First-principles data

At the r2SCAN level, Fe2RhGe in F-43m shows a net moment of 1.36 μB per atom.

According to r2SCAN, Na2CuAlF7 in Imma has a net moment of 0.00 μB per atom.

At the r²SCAN+rVV10 level, VSbP in Pmn21 shows a net moment of 0.59 μB per atom.

At the r2SCAN level, NiRhPd2 in Cm shows a net moment of 0.67 μB per atom.

At the r²SCAN+rVV10 level, InGa3(BO3)4 in R-3 shows a net moment of 0.00 μB per atom.

According to r2SCAN, Co7Ge3 in C2/m has a net moment of 1.00 μB per atom.

According to LDA, the (110) facet of TiNiAl2 in P4/mmm (film thickness 4.0 Å) has a net moment of 0.17 μB per atom.

According to PBEsol, HgCr2O4 in I41/amd (ε_biax = -3% in the (100) plane) has a net moment of 0.00 μB per atom.

According to PBEsol, KTlInTiCl6 in R3 (+1% biaxial strain in the (11-20) plane) has a net moment of 0.10 μB per atom.

At the r2SCAN level, SrMo2SnAs6 in P-3m1 shows a net moment of 0.00 μB per atom.

At the r2SCAN level, Cu3Cr4Te8 in Imm2 shows a net moment of 0.76 μB per atom.

At the r2SCAN level, the (001) facet of Mo2VO6 in P42/mnm (film thickness 4.2 Å) shows a net moment of 0.33 μB per atom.